{"compound": "La2NpO4S", "space_group": "Amm2, no. 38", "method": "r²SCAN+U", "remark": "the magnetic order is undecided", "total spin moment [μB/formula unit]": 3.00}
{"compound": "Cs2S2", "space_group": "Immm, no. 71", "method": "r2SCAN meta-GGA", "total magnetic moment per formula unit [μB]": 0.00}